Computed values

With SevenNet-0 (machine-learned potential), we obtain for rhombohedral PbAl₂SnO₆ in R3 a unit cell volume (hexagonal axes) of 337.9 Å³, a number of formula units Z of 3 and a volume per atom of 11.26 Å³. Calculations on tetragonal LaAu₄Ge₂ in P4₂/mnm with r²SCAN yield a unit cell volume (Z = 2) of 280.0 Å³. Calculations on orthorhombic CaFe₃O₅ in Cmcm with r2SCAN+U yield a unit cell volume of 385.6 Å³ and a number of formula units Z of 4. With rVV10, we obtain for orthorhombic TaPtSi₂ in Pmn2₁ a unit cell volume (Z = 2) of 122.0 Å³ and a volume per atom of 15.25 Å³. With r²SCAN, we obtain for AgCu2VSe4 in P-42m a unit cell volume of 191.7 Å³, a number of atoms in the cell of 8 and a volume per atom of 23.96 Å³. Calculations on HoAg16In15Se16S16 in C2 with HSEsol yield a unit cell volume of 3272 Å³ and a number of atoms in the cell of 128. With GGA-PBEsol, we obtain for tetragonal NiIr₃ in P4/mmm a unit cell volume of 52.71 Å³, a number of atoms in the cell of 4 and a volume per atom of 13.18 Å³. With PBE0, we obtain for C15 YbAl₂ a unit cell volume (Z = 8) of 505.2 Å³. Calculations on tetragonal CsRbSr₂As₂ in P4mm with GGA-PBEsol yield a unit cell volume of 235.5 Å³ and a number of formula units Z of 1. With r²SCAN, we obtain for orthorhombic MnZnGe₂As₄ in Pmc2₁ a unit cell volume (16 atoms) of 367.0 Å³. Calculations on TiPtGe in P63/mmc with r²SCAN yield a unit cell volume (6 atoms) of 92.19 Å³. With revPBE+D3, we obtain for calcite CaCO₃ in R3̄c a unit cell volume (hexagonal axes, 30 atoms) of 374.1 Å³ and a volume per atom of 12.47 Å³. With r²SCAN, we obtain for rock-salt ThN a unit cell volume (8 atoms) of 138.2 Å³ and a volume per atom of 17.27 Å³. With r2SCAN+rVV10, we obtain for orthorhombic TiPTe in Immm a unit cell volume (12 atoms) of 224.5 Å³. Calculations on triclinic BiGaCl in P1̄ with r2SCAN+rVV10 yield a unit cell volume of 177.8 Å³ and a number of formula units Z of 2. With r2SCAN+U, we obtain for monoclinic Cu₂ZrGeO₆ in C2/m a unit cell volume of 498.0 Å³, a number of atoms in the cell of 40 and a volume per atom of 12.45 Å³. With PET-OMAD-S+D3(BJ) (machine-learned potential), we obtain for Ir8Te5S7 in P1 a unit cell volume of 360.9 Å³ and a number of formula units Z of 1. With r2SCAN+U, we obtain for trigonal NaU₂Cl₆ in P3̄ a unit cell volume of 221.3 Å³ and a number of formula units Z of 1. With GGA-PBEsol, we obtain for CoSi4 in P4/mmm a unit cell volume (Z = 1) of 69.40 Å³ and a volume per atom of 13.88 Å³. With r²SCAN, we obtain for rhombohedral Na₂HfTe₃O₁₂ in R3̄m a unit cell volume (hexagonal axes, 54 atoms) of 817.0 Å³. With r²SCAN, we obtain for monoclinic Na₂BiInSe₄ in P2/c a unit cell volume (Z = 2) of 406.4 Å³. Calculations on MgScPdSn in F-43m with PET-OMAD-S (machine-learned potential) yield a unit cell volume (Z = 4) of 302.2 Å³. With GAM, we obtain for hexagonal CaCuSb in P6₃/mmc a unit cell volume (Z = 2) of 146.3 Å³ and a volume per atom of 24.38 Å³. With EAM (force field), we obtain for Co2FeAl in Fm-3m a unit cell volume (Z = 4) of 194.5 Å³.